Computed values

Q: What does r²SCAN give for YbNiIn2 (Cmcm)?
A: The main component V_zz of the EFG tensor at Ni is -1.98 ×10²¹ V/m², the EFG asymmetry (Ni) is 0.06, the Ni NQCC (absolute value) is 7.76 MHz, the highest-frequency Ni NQR line is 3.88 MHz, the main component V_zz of the EFG tensor at In is 8.83 ×10²¹ V/m² and the EFG asymmetry (In) is 0.32.

Task: estimate the r²SCAN result for BaPdIn4 (Cmcm).
Answer: main component V_zz of the EFG tensor at Ba 6.19 ×10²¹ V/m², EFG asymmetry (Ba) 0.52, Ba NQCC (absolute value) 35.3 MHz and highest-frequency Ba NQR line 18.4 MHz

Task: estimate the r²SCAN+rVV10 result for FrLiS (P4/nmm, no. 129).
Answer: main component V_zz of the EFG tensor at Fr 7.67 ×10²¹ V/m², EFG asymmetry (Fr) 0.00, main component V_zz of the EFG tensor at Li 0.113 ×10²¹ V/m², EFG asymmetry (Li) 0.00, Li NQCC (absolute value) 0.109 MHz and highest-frequency Li NQR line 0.055 MHz

Q: What does r²SCAN give for SrAu2Sn2 (I4/mmm, no. 139)?
A: The main component V_zz of the EFG tensor at Sr is 4.24 ×10²¹ V/m², the EFG asymmetry (Sr) is 0.00, the Sr NQCC (absolute value) is 31.3 MHz, the highest-frequency Sr NQR line is 5.22 MHz, the main component V_zz of the EFG tensor at Sn is -12.0 ×10²¹ V/m² and the EFG asymmetry (Sn) is 0.00.

Task: estimate the r²SCAN+rVV10 result for La2SeCl2 (R-3m, no. 166).
Answer: main component V_zz of the EFG tensor at Cl -1.48 ×10²¹ V/m², EFG asymmetry (Cl) 0.00, Cl NQCC (absolute value) 2.91 MHz and highest-frequency Cl NQR line 1.46 MHz

Q: What does r²SCAN give for Mg2Ag7In2 (Imm2, no. 44)?
A: The main component V_zz of the EFG tensor at In is 8.27 ×10²¹ V/m², the EFG asymmetry (In) is 0.43, the In NQCC (absolute value) is 154 MHz and the highest-frequency In NQR line is 25.3 MHz.

Task: estimate the r²SCAN+U+rVV10 result for CoSb2F8 (C2/m, no. 12).
Answer: main component V_zz of the EFG tensor at Co -9.43 ×10²¹ V/m², EFG asymmetry (Co) 0.68, Co NQCC (absolute value) 95.7 MHz, highest-frequency Co NQR line 19.5 MHz, main component V_zz of the EFG tensor at Sb -36.1 ×10²¹ V/m² and EFG asymmetry (Sb) 0.42

Task: estimate the r²SCAN result for Y2CoNiZn (Imm2).
Answer: main component V_zz of the EFG tensor at Ni 2.67 ×10²¹ V/m², EFG asymmetry (Ni) 0.19, Ni NQCC (absolute value) 10.5 MHz, highest-frequency Ni NQR line 5.26 MHz, main component V_zz of the EFG tensor at Zn 7.08 ×10²¹ V/m² and EFG asymmetry (Zn) 0.73

Task: estimate the r²SCAN result for CaAu3Zn2 (Cmcm, no. 63).
Answer: main component V_zz of the EFG tensor at Ca 1.88 ×10²¹ V/m², EFG asymmetry (Ca) 0.16, Ca NQCC (absolute value) 1.85 MHz, highest-frequency Ca NQR line 0.396 MHz, main component V_zz of the EFG tensor at Zn -3.50 ×10²¹ V/m² and EFG asymmetry (Zn) 0.02

Task: estimate the r²SCAN result for Si2(CN2)N2 (Aea2, no. 41).
Answer: main component V_zz of the EFG tensor at Si -0.76 ×10²¹ V/m², EFG asymmetry (Si) 0.77, main component V_zz of the EFG tensor at C -3.25 ×10²¹ V/m² and EFG asymmetry (C) 0.05

Task: estimate the r²SCAN result for Cs2Be2O3 (P21/c).
Answer: main component V_zz of the EFG tensor at Cs -7.47 ×10²¹ V/m², EFG asymmetry (Cs) 0.47, Cs NQCC (absolute value) 0.619 MHz, highest-frequency Cs NQR line 0.130 MHz, main component V_zz of the EFG tensor at Be 1.21 ×10²¹ V/m² and EFG asymmetry (Be) 0.19

Task: estimate the r²SCAN+U+rVV10 result for CoU2F10·8H2O (P21/c).
Answer: main component V_zz of the EFG tensor at Co 10.5 ×10²¹ V/m², EFG asymmetry (Co) 0.31, Co NQCC (absolute value) 107 MHz and highest-frequency Co NQR line 22.6 MHz